First-principles data

cubic AgCu3Cr4O12 (Im-3, #204) by r2SCAN+U => mean net atomic charge of Ag from Bader analysis 0.81 e, mean net atomic charge of Cu from Bader analysis 1.28 e, mean net atomic charge of Cr from Bader analysis 2.02 e, mean net atomic charge of O from Bader analysis -1.06 e
C4H10O2SSn (Pnma) by r2SCAN+rVV10 => mean net atomic charge of Sn from Bader analysis 1.87 e, mean net atomic charge of H from Bader analysis 0.04 e, mean net atomic charge of C from Bader analysis 0.18 e, mean net atomic charge of O from Bader analysis -1.28 e, mean net atomic charge of S from Bader analysis -0.46 e
monoclinic Sr2AgAu6Ga (C2/m, #12) by r²SCAN => mean net atomic charge of Sr from Bader analysis 1.50 e, mean net atomic charge of Ag from Bader analysis -0.04 e, mean net atomic charge of Au from Bader analysis -0.60 e, mean net atomic charge of Ga from Bader analysis 0.60 e
tetragonal Ba2Ag3InBi4 (P-4m2, #115) by r2SCAN+rVV10 => mean net atomic charge of Ba from Bader analysis 1.33 e, mean net atomic charge of Ag from Bader analysis -0.28 e, mean net atomic charge of In from Bader analysis 0.15 e, mean net atomic charge of Bi from Bader analysis -0.49 e
cubic RaSrMgWO6 (F-43m, #216) by r²SCAN => mean net atomic charge of Ra from Bader analysis 1.62 e, mean net atomic charge of Sr from Bader analysis 1.66 e, mean net atomic charge of Mg from Bader analysis 1.77 e, mean net atomic charge of W from Bader analysis 3.10 e, mean net atomic charge of O from Bader analysis -1.36 e
trigonal RaPtPoO6 (P312, #149) by r²SCAN => mean net atomic charge of Ra from Bader analysis 1.75 e, mean net atomic charge of Pt from Bader analysis 1.71 e, mean net atomic charge of Po from Bader analysis 2.82 e, mean net atomic charge of O from Bader analysis -1.05 e
Mg3Ni4Ga (I4/mmm) by r²SCAN => mean net atomic charge of Mg from Bader analysis 1.57 e, mean net atomic charge of Ni from Bader analysis -1.17 e, mean net atomic charge of Ga from Bader analysis -0.03 e
orthorhombic RaPb(SO4)2 (Pmc2_1, #26) by r²SCAN => mean net atomic charge of Ra from Bader analysis 1.75 e, mean net atomic charge of Pb from Bader analysis 1.61 e, mean net atomic charge of S from Bader analysis 4.05 e, mean net atomic charge of O from Bader analysis -1.43 e